Cs3SbTe4 (space group Pnma), temperature: 300 by Boltzmann equation in r²SCAN+rVV10 → average lattice thermal conductivity at 300 K (r2SCAN+rVV10) 0.24 W/m·K, 300 K lattice thermal conductivity (LTC) in the lowest-κ direction from r2SCAN Boltzmann transport calculations 0.20 W/m·K, max/min LTC anisotropy at 300 K (DFT-r2SCAN + BTE) 1.44, mean relative phonon linewidth at 300 K (BTE, r2SCAN) 6.60 %, wave-like tunneling fraction of the lattice thermal conductivity at 300 K from the Boltzmann transport equation with r2SCAN 48.34 %